First-principles data

We ran DFT (r2SCAN) on NaNdMo2O8 in I-4 (remark: 4f levels left out) and found that its theoretical band gap is 3.80 eV.

When Zr3W2 in I4/mmm (-0.8% uniaxial strain along [001]) is calculated with hybrid DFT (HSE06), the volume is 19.9 Å³ per atom.

We ran SCAN on NaCdAs in No. 187 and found that its density of states within about 0.2 eV of the Fermi level is 0.079 states/eV per atom.

When monoclinic gallium(III) sulfide in No. 9 (ε<sub>biax</sub> = +2.4% in the (001) plane, all other strains zero) is calculated with r²SCAN+D4, the mean electronic relative permittivity is 5.307 and the long-wavelength refractive index (mean over directions) is 2.304. In experiments on unstrained Ga2S3 (γ, F-43m), the electronic permittivity is 5.8 (298 K, infrared reflectivity).

When the complex formed by a sulfur-on-phosphorus substitution and a missing phosphorus atom in gallium phosphide is calculated with hybrid DFT (HSE06) (remark: S_P–v_P can rearrange into a lower defect), the net spin moment (charge +2) is 0 μB.

When rock salt lead polonide is calculated with r²SCAN+rVV10, the mean phonon frequency (Pb) is 51 cm-1 and the mean phonon frequency (Po) is 64 cm-1.

We ran DFT (r2SCAN) on Mg<sub>2</sub>GeS<sub>4</sub> in No. 121 and found that its highest phonon frequency is 442 cm-1, its highest longitudinal phonon frequency at gamma is 442 cm-1, its mean phonon frequency is 241 cm-1, its Debye temperature of the mean phonon frequency is 463 K, its widest phonon gap is 0 cm-1 and its zero point energy is 44.8 meV/atom.

We ran r²SCAN+rVV10 on Ba3P2S8 in P-3m1 and found that its electrons per atom (filled shells, Ba 5p) is 6.0, its band centre from the valence band top (filled shells, Ba 5p) is -12.24 eV, its electrons per atom (filled shells, P 3p) is 2.8, its electrons per atom (filled shells, S 3p) is 4.9 and its band centre from the valence band top (filled shells, S 3p) is -2.17 eV.

When SrBi<sub>2</sub>Mo<sub>4</sub>O<sub>16</sub> in No. 15 is calculated with DFT (r2SCAN), the elastic constant (C11) is 97.5 GPa, the elastic constant (C12) is 38.3 GPa, the elastic constant (C13) is 23.9 GPa, the elastic constant (C22) is 111 GPa, the elastic constant (C23) is 29.5 GPa and the elastic constant (C33) is 67.7 GPa.

We ran r²SCAN+rVV10 on Cs6OCl4 in R-3c and found that its elastic constant (C11) is 25.0 GPa, its elastic constant (C12) is 10.3 GPa, its elastic constant (C13) is 9.9 GPa, its elastic constant (C33) is 31.0 GPa, its elastic constant (C44) is 9.7 GPa and its elastic constant (C14) is -0.7 GPa.

When Mg<sub>4</sub>AuIn<sub>3</sub> in No. 123 is calculated with DFT (r2SCAN), the theoretical band gap with spin-orbit coupling is 0.00 eV.

We ran hybrid DFT (HSE06) on ordered Cs<sub>0.5</sub>Rb<sub>0.125</sub>K<sub>0.375</sub>F in No. 166 and found that its theoretical band gap is 7.52 eV.

When melt-quenched amorphous Si<sub>0.68</sub>Al<sub>0.21</sub>Y<sub>0.11</sub>O<sub>1.84</sub> is calculated with r²SCAN+rVV10 (remark: a learned potential made the glass; this method failed its lab check; its conductivities tend to be low), the Allen-Feldman thermal conductivity (100 K) is 0.451 W/(m K), the Allen-Feldman thermal conductivity (150 K) is 0.626 W/(m K), the Allen-Feldman thermal conductivity (200 K) is 0.749 W/(m K), the Allen-Feldman thermal conductivity (250 K) is 0.837 W/(m K), the Allen-Feldman thermal conductivity (400 K) is 0.993 W/(m K) and the Allen-Feldman thermal conductivity (500 K) is 1.05 W/(m K).

We ran r²SCAN+rVV10 on C<sub>14</sub>H<sub>17</sub>F<sub>2</sub>NO<sub>4</sub> in No. 2 and found that its hole mass (at 7° from [1−11]) is 31 m_e and its hole mass (at 9° from [111]) is 36 m_e.

We ran DFT (r2SCAN) on filled skutterudite ThRu<sub>4</sub>P<sub>12</sub> and found that its energy above hull is 0.0 meV/atom, its cohesive energy is 5.00 eV/atom, its density is 6.36 g/cm³ and its formation energy with spin-orbit coupling is -0.779 eV/atom.

When ZnS in Pmmn is calculated with HSE06+BSE, the refractive index at 589 nm with excitons is 2.517. Measurements on ZnS (phase not stated) find a refractive index of 2.356 (298 K).